Calculated properties

r²SCAN run on ScBaS2F (P4/mmm, No. 123), at a temperature of 600 K finished: lattice thermal conductivity (a) = 2.2 W/(m K), lattice thermal conductivity (b) = 2.2 W/(m K), lattice thermal conductivity (c) = 2.7 W/(m K)
r²SCAN run on InTaRh2 (Pmmm, No. 47) finished: computed band gap with spin-orbit coupling = 0.00 eV
HSE06 run on monoclinic hafnium dioxide (P2_1/c, No. 14), Mg(Hf)-Al(Hf) pair (remark: the host may rearrange around Al_Hf–Mg_Hf(0)) finished: binding energy (positive if they attract) (Al_Hf(0) + Mg_Hf(0) → Al_Hf–Mg_Hf(0)) = 1.11 eV
r²SCAN run on δ-InNi (110) surface, terminated by InNi over InNi finished: tensile surface stress averaged over directions = 3.5 N/m
r²SCAN run on Ga2CuRh3 (P-3m1, No. 164) finished: interband ε2 (3 eV) = 12, interband ε2 (5 eV) = 5.3
r²SCAN run on AlPdPt2 (P4/mbm, No. 127), neutral point defect v(Pd), relative to the pure elements, supercell of 32 atoms finished: formation energy = 1.39 eV
r²SCAN run on Au2Pd3Ni (Cmmm, No. 65) finished: computed band gap = 0.00 eV
r²SCAN run on RuMgY (P-62m, No. 189) finished: field gradient Vzz (Y) = 1.75 ×10²¹ V/m², field gradient's asymmetry (Y) = 0.38, field gradient Vzz (Mg) = -0.77 ×10²¹ V/m², field gradient's asymmetry (Mg) = 0.09, quadrupole coupling size (Mg) = 3.70 MHz, highest NQR line (Mg) = 1.11 MHz
r²SCAN run on PdNi5Co2 (Immm, No. 71) finished: nearest neighbours (Co–Ni) = 2.36 Å, nearest neighbours (Pd–Pd) = 2.50 Å
r²SCAN run on BaAg3Ga2 (P6/mmm) finished: field gradient Vzz (Ga) = -5.65 ×10²¹ V/m², field gradient's asymmetry (Ga) = 0.00, quadrupole coupling size (Ga) = 23.4 MHz, highest NQR line (Ga) = 11.7 MHz
r²SCAN run on BaBiO5As (C2/m, No. 12) finished: distance to the next valence band = 0.15 eV
r2SCAN+U run on Mn3MgCuO8 (Cm, No. 8) finished: mean Bader basin volume (Cu) = 9.2 Å³, mean Bader basin volume (Mg) = 5.4 Å³, mean Bader basin volume (Mn) = 6.7 Å³, mean Bader basin volume (O) = 13.2 Å³
r2SCAN+DMFT at 600 K with no U on the anions, paramagnetic, from the conductivity under 0.5 eV run on Sc4TiN5 (I4/m), double counting: following, bands: r2scan, kelvin: 600, wavelength: 5000 finished: plasma energy of the conductivity under 0.5 eV by DMFT = 4.17 eV
HSE06 run on Ga2ZnGeN4 (I-42m, No. 121), point defect Si(Ga) finished: transition level above valence band (+1/0) = 2.96 eV, transition level below conduction band (+1/0) = 0.03 eV
r²SCAN run on Zn2NiV (P4mm, No. 99) finished: states at the Fermi level per eV per atom of its element (V 3d) = 0.90, states at the Fermi level per eV per atom of its element (Ni 3d) = 0.33, states at the Fermi level per eV per atom of its element (Zn 3d) = 0.007
r²SCAN run on SnTaFe2 (Fm-3m, No. 225) finished: computed band gap = 0.00 eV
HSE06 run on InAsSe3S (P1, No. 1) finished: computed least direct gap = 2.42 eV, computed band gap with spin-orbit coupling = 1.92 eV
r2SCAN+U run on RhCu2Ba2F12 (P-1, No. 2) finished: electrons per atom (filled shells, Ba 5p) = 6.0, band centre from the valence band top (filled shells, Ba 5p) = -9.83 eV, electrons per atom (filled shells, Cu 3d) = 9.1, band centre from the valence band top (filled shells, Cu 3d) = -2.90 eV, electrons per atom (filled shells, Rh 4d) = 6.7, band centre from the valence band top (filled shells, Rh 4d) = -3.07 eV
Boltzmann equation in the hybrid HSE06 run on ThAl2Ba3O8 (P2_1, No. 4) finished: mean width of the phonons, as a share of their frequency, at 600 K by the Boltzmann equation in HSE06 = 10.82 %
r2SCAN+U run on PuCa2TlCl8 (P2/m, No. 10) finished: energy above hull = 58 meV/atom, density = 3.65 g/cm³
r2SCAN+rVV10 run on Si-Sr-O-N glass (cation ratio Si:Sr = 62:38, N/(N+O) = 0.37) (remark: a learned potential made the glass) finished: Cahill-Pohl minimum thermal conductivity at 300 K = 1.0 W/(m K), Cahill-Pohl minimum thermal conductivity at high temperature = 1.2 W/(m K), longitudinal speed of sound = 5.76 km/s, transverse speed of sound = 3.18 km/s
r²SCAN run on In2Pt8Sb (P4/mmm, No. 123) finished: states at the Fermi level per eV per atom of its element (Pt 5d) = 0.54, states at the Fermi level per eV per atom of its element (In 5s) = 0.11, states at the Fermi level per eV per atom of its element (In 5p) = 0.092, states at the Fermi level per eV per atom of its element (Sb 5s) = 0.014, states at the Fermi level per eV per atom of its element (Sb 5p) = 0.21
r²SCAN run on GaNiSi (F-43m, No. 216) finished: electrons per atom (filled shells, Si 3p) = 2.8, band centre from the Fermi level (filled shells, Si 3p) = -4.07 eV
HSE06 + SOC run on AlZnON (Pmc2_1, No. 26), hole carriers finished: Seebeck coefficient at 900 K (doping 1e+18 per cm³) = 739 μV/K, Seebeck coefficient at 900 K (doping 1e+19 per cm³) = 541 μV/K, Seebeck coefficient at 900 K (doping 1e+20 per cm³) = 344 μV/K, Seebeck coefficient at 900 K (doping 1e+21 per cm³) = 157 μV/K
r²SCAN run on WTa (Fd-3m, No. 227) finished: mean Bader charge (Ta) = 0.49 e, mean Bader charge (W) = -0.49 e
r2SCAN with HSE06 band edges run on MoErO4Cl (C2/m, No. 12), point defect Zr(Er), under the most favorable growth conditions for the defect (remark: further charges may be stable) finished: formation energy with Fermi level in mid gap = 0.26 eV
a learned potential run on Ga–Si–Se–S glass (10 at.% Ga, 10 at.% Si, 31.2 at.% Se and 48.8 at.% S) finished: density = 2.865 g/cm³, number density = 34.454 atoms/nm³, mean coordination = 2.440
r2SCAN+rVV10 run on C14H32MgN10O16 (P-1, No. 2) finished: energy above hull = 167 meV/atom, cohesive energy = 4.45 eV/atom, density = 1.67 g/cm³
PBEsol run on Mg3CdSe3Te (R3m, No. 160) finished: lowest optical phonon at the zone centre (negative if imaginary) = 49.72 cm⁻¹, mean electronic relative permittivity = 5.626, long-wavelength refractive index (mean over directions) = 2.372
r2SCAN+rVV10 run on amorphous Ge36Sb34Te30 (remark: a learned potential made the glass) finished: density = 5.75 g/cm³
r2SCAN with HSE06 band edges run on stannite CZSiS, point defect v(Si) finished: transition level above valence band (-1/-2) = 1.39 eV, transition level below conduction band (-1/-2) = 1.16 eV, transition level above valence band (-2/-3) = 1.88 eV, transition level below conduction band (-2/-3) = 0.67 eV, transition level above valence band (-3/-4) = 2.46 eV, transition level below conduction band (-3/-4) = 0.08 eV
r2SCAN+rVV10 run on PdY6Te2 (Pnma, No. 62) finished: states at Fermi level with spin-orbit coupling = 0.63 per eV per atom